Calculated properties

Ge1 Sc2 Se1 Te3 (Imm2, No. 44) by LDA => unit cell volume (14 atoms) 365.3 Å³, volume per atom 26.09 Å³
lead niobium titanium oxide Pb$_3$Nb$_2$TiO$_9$ (P-3m1, No. 164) by r2SCAN+rVV10 => cell volume 193.2 Å³, number of formula units Z 1
manganese gallium nitride Mn$_3$GaN (Pm-3m, No. 221) by PBEsol => cell volume 51.72 Å³, number of atoms in the cell 5, volume per atom 10.34 Å³
cobalt manganese oxide CoMn$_2$O$_6$ (C2/m, No. 12) by r2SCAN+U => unit-cell volume 169.4 Å³, number of atoms in the cell 18
Li$_2$La intermetallic (Fd-3m, No. 227) by SevenNet-l3i5 (machine-learned potential) => volume of the conventional unit cell (Z = 8) 629.7 Å³, volume per atom 26.24 Å³
tin bromide SnBr$_3$ (R-3, No. 148) by HSE06+D3 => cell volume V (hexagonal axes, 24 atoms) 1044 Å³
iron gallium silicide FeGa$_2$Si (P6$_3$/mmc, No. 194) by r2SCAN-L => volume of the unit cell 108.7 Å³, number of formula units Z 2, volume per atom 13.59 Å³
titanium aluminum carbide Ti$_6$AlC$_4$ (Cmcm, No. 63) by r2SCAN => unit cell volume 531.5 Å³, number of formula units Z 4
InCu$_5$Sn$_2$ intermetallic (Amm2, No. 38) by PBEsol => cell volume V (Z = 2) 253.3 Å³
ZrWSe3Te (P3m1) by rVV10 => volume of the conventional unit cell 148.3 Å³, number of atoms in the cell 6, volume per atom 24.72 Å³
yttrium lutetium copper oxide YLuCu$_4$O$_8$ (I-4, No. 82) by r2SCAN => unit-cell volume 299.9 Å³, number of atoms in the cell 28, volume per atom 10.71 Å³
Ca26TeS27 (I4/mmm) by r2SCAN => unit cell volume (108 atoms) 2519 Å³
La5Ga2Sn (I4/mcm) by PET-OMat-S (machine-learned potential) => volume of the unit cell 990.6 Å³, number of atoms in the cell 32
As1 Ge1 Pt1 (Pbca, No. 61) by r2SCAN+rVV10 => unit cell volume (Z = 8) 427.2 Å³
ordered Hf$_{0.6}$Ti$_{0.4}$N (R-3m, No. 166) by PET-OMAD-S (machine-learned potential) => volume of the conventional unit cell (hexagonal axes, 30 atoms) 316.7 Å³
Au$_9$Ag$_2$PdIn$_3$ intermetallic (P3m1, No. 156) by MACE-MPA-0 (machine-learned potential) => volume of the conventional unit cell 317.6 Å³, number of atoms in the cell 15
cesium hafnium nitride CsHf$_9$N$_{12}$ (P31m, No. 157) by r2SCAN => volume of the conventional unit cell (22 atoms) 351.3 Å³
NaAgCdSnO4 (I-4) by r2SCAN => conventional cell volume 256.9 Å³, number of atoms in the cell 16
As2 La3 Se1 (Immm, No. 71) by r2SCAN => unit-cell volume 351.8 Å³, number of formula units Z 2
Ti8O13 (R-3) by r2SCAN+rVV10 => unit cell volume (hexagonal axes) 716.9 Å³, number of atoms in the cell 63
Br1 Cd1 I5 K1 Sb1 (P1, No. 1) by HISS => volume of the conventional unit cell (9 atoms) 389.6 Å³
tantalum niobium nitride Ta$_5$NbN$_6$ (P-62m, No. 189) by PET-MAD-S 1.6 (machine-learned potential) => conventional cell volume (Z = 1) 137.2 Å³, volume per atom 11.44 Å³
Zn4TeO7 (F-43m) by LDA (remark: doubtful) => volume of the conventional unit cell (48 atoms) 599.2 Å³, volume per atom 12.48 Å³
Ba1 Ge1 Mg4 Si2 (P4/mmm, No. 123) by LDA => unit cell volume (Z = 1) 175.1 Å³